Calculated properties

compound, space group, functional, remark, result
Ba2Ti5O9, Pmm2, r²SCAN+U, has imaginary modes, minimum phonon frequency (negative if imaginary) -393 cm⁻¹
V2W3Mo, C2/m, DFT-r2SCAN, -, V 3d partial density of states at the Fermi level per eV per V atom 0.59; W 5d partial density of states at the Fermi level per eV per W atom 0.28; Mo 4d partial density of states at the Fermi level per eV per Mo atom 0.31